Simulation summary

With r2SCAN+rVV10, we obtain for the (001) surface of In$_{2}$WO$_{4}$ (#5) (same facet, different termination) (remark: may be polar) a surface energy σ of 0.38 J/m².
Calculations on the Ta (110)–YTaO$_{4}$ ($\bar{1}$11) interface with r2SCAN+rVV10 with HSE06 band edges yield an n-type barrier height of 1.69 eV.
Calculations on Zr3IrPt2Zn3 (P-62m) with DFT (r2SCAN) yield a density of states at the Fermi energy including spin-orbit interaction of 0.61 per eV per atom and an E$_{coh}$ (SOC) of 5.02 eV atom⁻¹.
Calculations on Rb$_{3}$K$_{3}$FeBr$_{8}$ (#12) with r2SCAN+U+rVV10 shifted to the HSE06 gap yield a refractive index n (λ → ∞) of 1.63, a high-frequency dielectric constant of 2.64, a RI at 589 nm of 1.65, a long-wavelength birefringence of 0.008, a 589 nm birefringence of 0.009 and an Abbe number (ν$_{d}$) of 34.
Calculations on Ti$_{5}$Ga$_{3}$Al (#193) with DFT (r2SCAN) yield an electronic density of states at the Fermi level N(E$_{F}$) of 0.62 per eV per atom.
Calculations on Rb$_{3}$(B$_{12}$H$_{12}$)Cl (#166) with DFT (r2SCAN) yield a single-crystal elastic constant C11 of 32.1 GPa, a single-crystal elastic constant C12 of 11.6 GPa, a single-crystal elastic constant C13 of 10.8 GPa, a single-crystal elastic constant C33 of 28.4 GPa, a single-crystal elastic constant C44 of 14.7 GPa and a single-crystal elastic constant C14 of 0.7 GPa.
With DFT (r2SCAN), we obtain for Mn$_{2}$Ge$_{3}$S$_{2}$Se$_{3}$ (#160) (pressure: 0.5 GPa) (remark: without LO-TO splitting) a highest optical phonon frequency at Γ of 255 cm⁻¹.
Calculations on ZnInGa3 (I4mm) with DFT (r2SCAN) yield an intraband plasma frequency of 7.70 eV, a Fermi-surface rms average of v$_{F}$ of 12.0 ×10⁵ m/s, an interconnect figure of merit ρλ of 10.5 ×10⁻¹⁶ Ω m², a lowest plasma frequency ω$_{p}$ of 5.92 eV, a largest principal plasma frequency of 8.44 eV and a resistivity–mean free path product along the best axis of 8.93 ×10⁻¹⁶ Ω m².
Calculations on ordered Rb$_{0.5}$K$_{0.5}$AgBr$_{2}$ (#23) with r2SCAN+rVV10 shifted to the HSE06 gap yield an index of refraction for a-polarized light (589 nm) of 1.99, a refractive index n$_{b}$ at 589 nm of 1.99 and an index of refraction along c at a wavelength of 589 nm of 1.87.
Calculations on Pt$_{3}$Ni$_{4}$ (#12) with PBEsol+DMFT yield a maximum dynamically screened moment of a d shell in the paramagnetic state of 0.348 Bohr magnetons, a largest instantaneous d-shell magnetic moment of 1.064 Bohr magnetons and a quasi-particle mass in units of the bare band mass of 1.796.
With hybrid DFT (HSE06), we obtain for Fe4Pt6CoNi (P4/mmm) (1 + 1 superlattice) an electronic density of states near the Fermi level (within about 0.4 eV) of 0.423 states/eV per atom, a spin polarisation near the Fermi level of -48.84 % and a largest atomic spin magnetic moment of 3.496 Bohr magnetons.
With r2SCAN+rVV10, we obtain for C$_{4}$H$_{12}$I$_{5}$N (#15) a computed E$_{gap}$ of 1.46 eV.
With DFT (r2SCAN), we obtain for AgGa2Te3I (P1) a bulk elastic modulus of 24 GPa.
With DFT (r2SCAN), we obtain for U2PH2S (P-3m1) a density of states at the Fermi energy including spin-orbit interaction of 0.28 per eV per atom.
Calculations on a H$_{\mathrm{i}}$ center in zinc metasilicate (#72) with r2SCAN, against HSE06's band edges (remark: relaxed again into space group Pbca, with a volume 21% smaller than its try's) yield a donor level below the CBM of 1.32 eV, an acceptor ionisation energy (E$_{A}$ − E$_{V}$) of 4.21 eV, a depth of the defect's deepest level from the nearer band edge of 1.32 eV and a defect formation energy of the +1 hydrogen interstitial at the valence band edge with respect to gaseous H$_{2}$ of -2.11 eV.
Calculations on Rh3VAs4 (Pm) with DFT-PBEsol yield a wavenumber of the lowest-lying optical phonon at the Brillouin zone centre (negative if imaginary) of 98.39 cm⁻¹.